Simulation summary

compound & symmetry & theory & remark & result \\
\hline
cubic In2O & No. 224 & RPBE & - & cell volume (6 atoms) 140.3 Å³ \\
hexagonal VAu2 & No. 191 & r²SCAN & not the ground state; doubtful & unit-cell volume (3 atoms) 48.59 Å³ \\
cubic perovskite KNiF3 & No. 221 & GGA-PBE & - & cell volume 66.84 Å³; number of atoms in the cell 5 \\
tetragonal Hf4RhAu & No. 123 & HSEsol & - & unit-cell volume 114.8 Å³; number of atoms in the cell 6 \\
rock-salt LaP & No. 225 & GGA-PBEsol & - & volume of the conventional unit cell (Z = 4) 213.5 Å³ \\
orthorhombic LaGd2Al3F18 & No. 71 & r²SCAN & - & unit cell volume (Z = 2) 804.3 Å³ \\
Cu2MoO4 & C2/c & r²SCAN+U & - & conventional cell volume 348.9 Å³; number of atoms in the cell 28 \\
orthorhombic Cd(NH2)I & No. 62 & r²SCAN+D4 & - & cell volume V (20 atoms) 404.2 Å³; volume per atom 20.21 Å³ \\
Zr2InC MAX phase & No. 194 & PBEsol, at 300 K with vibrations, on the crystal relaxed again in that & - & volume of the conventional unit cell (Z = 2) 144.5 Å³ \\
tetragonal Zr5MnSb2 & No. 140 & r²SCAN & - & unit cell volume 689.3 Å³; number of atoms in the cell 32 \\
orthorhombic Na2S & No. 62 & PET-OMAD-S (machine-learned potential) & - & cell volume V 253.1 Å³; number of formula units Z 4 \\
monoclinic In4BNP4 & No. 8 & r²SCAN & - & unit-cell volume 406.3 Å³; number of formula units Z 2; volume per atom 20.32 Å³ \\
NbVRh2Pt2Zn2 & C222 & r²SCAN & - & unit cell volume 230.3 Å³; number of atoms in the cell 16 \\
tetragonal La5GeTe4 & No. 87 & r²SCAN+rVV10 & - & volume of the conventional unit cell 664.4 Å³; number of atoms in the cell 20 \\
WAl & Cmmm & r²SCAN & - & cell volume (Z = 2) 60.76 Å³ \\
tetragonal Mg2Co5ZnB2 & No. 127 & r²SCAN & - & unit-cell volume 215.4 Å³; number of formula units Z 2; volume per atom 10.77 Å³ \\